Calculations on monoclinic La2Ru2CP2 [C2/m] with r2SCAN meta-GGA yield a colour CIELAB (L*) of 74, a colour CIELAB (a*) of 0.00, a colour CIELAB (b*) of 5 and a colour CIELAB (C*) of 5. With r2SCAN meta-GGA, we obtain for Sr2SnIrO6 [P21/c] an energy above hull of 56 meV/atom, a cohesive energy of 5.21 eV/atom, a density of 7.54 g/cm³ and a formation energy with spin-orbit coupling of -2.124 eV/atom. With r2SCAN meta-GGA, we obtain for hexagonal Ca2Ag6Ga3 [P-62m] a quadrupole coupling size (Ga) of 20.6 MHz and a highest NQR line (Ga) of 10.4 MHz. Calculations on a ZnMgSe (Zn fraction 0.5)/Hg0.625Zn0.125Cd0.25S heterostructure, (001) orientation, at the in-plane lattice constant of GaAs with HSE06 + SOC yield an electron barrier from the first layer into the second of -1.669 eV, a hole barrier from the first layer into the second of -0.239 eV, a calculated first layer's gap of 2.867 eV and a calculated second layer's gap of 0.959 eV. With HSE12, we obtain for a (001) film of ScAlN2 (about 8 Å thick ({100} on the underlying cubic axes), with Y for the outermost Sc) a calculated smallest direct gap of 0.446 eV. With r2SCAN+SOC, we obtain for CaCrO2 [P4/mmm] (remark: not the ground state) a density of states within about 0.2 eV of the Fermi level of 0.358 states/eV per atom, a largest spin moment on one atom of 3.106 μB and a largest orbital moment on one atom, in size of 0.026 μB. With r2SCAN meta-GGA, we obtain for orthorhombic Mn3ScO6 [Ibca] a volume of 10.8 Å³/atom. With r2SCAN meta-GGA, we obtain for tetragonal AgNi2VS4 [P-42m] (600 K) a lattice thermal conductivity within one 100 nm grain (a) of 0.76 W/(m K), a lattice thermal conductivity within one 100 nm grain (b) of 0.76 W/(m K) and a lattice thermal conductivity within one 100 nm grain (c) of 0.54 W/(m K). With r2SCAN meta-GGA, we obtain for triclinic Pd3(AsO4)2 [P-1] (300 K) a median speed (heat carriers along the best direction) of 2.5 km/s and a median lifetime (heat carriers along the best direction) of 22 ps. Calculations on a W dopant on a Mo site in tetragonal MgMo2Si2 [P4/mbm] (1 in every 12 substituted) with r2SCAN+SOC yield a substitution energy of 0.75 eV. With HSE06 hybrid DFT, we obtain for Ba2Ga [I4/mcm] (remark: without LO-TO splitting) a highest zone-center phonon of 101 cm-1. With r2SCAN meta-GGA, we obtain for BaSrZrNbO6 [F-43m] a shear modulus of 92 GPa and a Young's modulus of 235 GPa. Calculations on orthorhombic La2Ag3In [Fmmm] with r2SCAN meta-GGA yield an electrons per atom (filled shells, In 5s) of 1.3, a band centre from the Fermi level (filled shells, In 5s) of -5.64 eV, an electrons per atom (filled shells, In 5p) of 2.3 and a band centre from the Fermi level (filled shells, In 5p) of -1.77 eV. With r2SCAN+rVV10, we obtain for tetragonal BaSe2S [P-421m] a mean on site force constant (Ba) of 60 N/m, a mean on site force constant (Se) of 102 N/m and a mean on site force constant (S) of 128 N/m. Calculations on monoclinic CaSb2O4 [C2/m] with r2SCAN and r2SCAN+rVV10 yield a highest polar longitudinal frequency of 762 cm-1. Calculations on orthorhombic WCoNi [Imm2] with r2SCAN meta-GGA yield a states at the Fermi level of 0.29 per eV per atom. Calculations on cubic NpBi3 [Pm-3m] with r2SCAN meta-GGA yield a ratio of the second-greatest to the greatest of the three principal plasma energies of 0.99, a share of sunlight that a flat surface absorbs of 33 %, a transmittance of daylight through a film 10 nm thick of 15 %, a plasmonic quality −ε1/ε2 at 633 nm of 0.34, a reflectance at 633 nm of 68 % and a contrast of the reflectance between polarisations at 633 nm of 3 points. With r2SCAN meta-GGA, we obtain for monoclinic ScWCu2C [C2/m] a formation energy of -0.23 eV/atom. With HSE06 hybrid DFT, we obtain for triclinic KSmHP3O10 [P-1] (remark: 4f levels left out) a calculated band gap of 7.43 eV. With r2SCAN meta-GGA, we obtain for orthorhombic LaMgNiGa2 [Imm2] a reflectance (450 nm) of 53 %, a reflectance (550 nm) of 52 %, a reflectance (633 nm) of 53 % and a reflectance (650 nm) of 53 %. Calculations on tetragonal CmFePO [P4/nmm] with HSE06 hybrid DFT yield a calculated least direct gap of 1.00 eV. Calculations on a Zn antisite on the S site in orthorhombic Dy2ZnS4 [Pnma] (8d site (0.17, 0.52, 0.25)) with HSE06 hybrid DFT (remark: further charges may be stable; 4f levels left out) yield a transition level above valence band (+4/+2) of 1.35 eV, a transition level below conduction band (+4/+2) of 1.97 eV, a transition level above valence band (+2/0) of 2.51 eV, a transition level below conduction band (+2/0) of 0.81 eV, a transition level above valence band (0/-1) of 3.20 eV and a transition level below conduction band (0/-1) of 0.12 eV. With r2SCAN+U, we obtain for trigonal Ba3NpPu2O9 [P-3m1] a sizes of spin moments (with spin-orbit coupling, Np) of 2.43 μB and a sizes of spin moments (with spin-orbit coupling, Pu) of 3.36 μB. Calculations on CdHg3S3Se [R3m] with HSE06 hybrid DFT yield a formation energy of -0.39 eV/atom.